With r2SCAN+rVV10, we obtain for Ca6PN2I3 in C2/m an electron mass (at 18° from a) of 0.55 m_e, an electron mass (at 18° from the normal to the ab plane) of 0.63 m_e and an electron mass (along b) of 0.64 m_e.
Calculations on YCuZnAs2 in P3m1 with r²SCAN yield an electron mass (in the ab plane) of 0.43 m_e and an electron mass (along c) of 0.39 m_e.
Calculations on Li4PaS4 in C2/m with r²SCAN yield an electron mass (along b) of 3.2 m_e.
With r2SCAN+rVV10, we obtain for Cs₃US₄ in Cmmm, No. 65 an electron mass (along c) of 5.5 m_e and an electron mass (along a) of 22 m_e.